DFT results

Cr₃B₄ [Immm]; r2SCAN+rVV10 (remark: in its own antiferromagnetic order); total magnetic moment per atom 0.0 Bohr magnetons per atom
ScMnPt₂ (100) surface [I4/mmm], 8.2-Å-thick slab; HSE06 hybrid DFT; total magnetic moment per atom 1.2 Bohr magnetons per atom
Sc₃ZrCo₄ [P4/mmm]; r2SCAN meta-GGA; total magnetic moment per atom 0.2 Bohr magnetons per atom
LaNi₆In₆ [Immm]; r2SCAN meta-GGA; total magnetic moment per atom 0.0 Bohr magnetons per atom
Y2CoNi [P4/mmm]; HSE06 hybrid DFT; total magnetic moment per atom 0.2 Bohr magnetons per atom
La₃MnN₅ [I4/mcm]; r2SCAN meta-GGA; total magnetic moment per atom 0.1 Bohr magnetons per atom
Na₃Mn₂O₆ [C2]; r2SCAN+U; total magnetic moment per atom 0.5 Bohr magnetons per atom
BaSr₂FeO₅ [Immm]; r2SCAN meta-GGA; total magnetic moment per atom 0.0 Bohr magnetons per atom